Calculated properties

the In0.125Al0.875As0.0625Sb0.9375–In0.0625Al0.25Ga0.6875As0.375Sb0.625 heterointerface on a (110) GaSb substrate was studied in HSE06 + SOC, where its conduction band offset Ec(In0.0625Al0.25Ga0.6875As0.375Sb0.625) − Ec(In0.125Al0.875As0.0625Sb0.9375) equals -0.671 eV, its valence band offset Ev(In0.125Al0.875As0.0625Sb0.9375) − Ev(In0.0625Al0.25Ga0.6875As0.375Sb0.625) equals -0.116 eV, its theoretical energy gap of In0.125Al0.875As0.0625Sb0.9375 equals 1.324 eV and its theoretical energy gap of In0.0625Al0.25Ga0.6875As0.375Sb0.625 equals 0.538 eV.